## Cs4Au4Se2TeS in Imm2
r²SCAN results
unit cell volume: 902.8 Å³
number of atoms in the cell: 24